DFT results

Task: estimate the rigid-ion Morse (force field) result for Al₄GeO₈ [C2/m] (-1% uniaxial strain along [100]).
Answer: volume per atom 9.5 A^3/atom

Q: What does PET-OMat-S+D3(BJ) (machine-learned potential) give for COSe [R3m]?
A: The volume per atom is 23.6 A^3/atom.

Task: estimate the r2SCAN meta-GGA result for Ir₄Co [I4/m].
Answer: volume per atom 13.7 A^3/atom

Task: estimate the r²SCAN+rVV10 result for Bi₃Pd₂Sr [C2/m].
Answer: volume per atom 26.1 A^3/atom

Task: estimate the r2SCAN meta-GGA result for Ga₄NiSm [Cmcm].
Answer: volume per atom 17.2 A^3/atom

Q: What does r2SCAN meta-GGA give for Rh₃Ni₃Ta₂ [Pmmm]?
A: The volume per atom is 13.3 A^3/atom.

Task: estimate the SevenNet-0 (machine-learned potential) result for La₃P₂Se [C2/m].
Answer: volume per atom 28.0 A^3/atom

Q: What does r2SCAN meta-GGA give for CrAcOTe₂ [C2/m]?
A: The volume per atom is 23.8 A^3/atom.